crystal	space group	theory	threshold energy for direct absorption of 1 per micrometer [eV]	theoretical absorption threshold measured from the band-gap energy [eV]	threshold energy for direct absorption of 10 per micrometer [eV]	α_dir(589 nm) [per μm]	ideal PCE at 0.5 μm absorber thickness (direct transitions only) [%]
C₉H₈MnO₆	P2₁, no. 4	r2SCAN+rVV10 shifted to the HSE06 gap	3.91	0.00	4.01	0.00	0.1
Rb₂MnGeS₄	Fddd, no. 70	r2SCAN+rVV10 shifted to the HSE06 gap	3.32	0.21	4.18	0.00	2.0
NiAlCrO4	P4122	r2SCAN+U shifted to the HSE06 gap	5.08	0.13	5.32	0.00	0.0
KHg₂FeCl₈	P1̄, no. 2	r2SCAN+U+rVV10 shifted to the HSE06 gap	2.97	0.12	3.32	0.00	4.9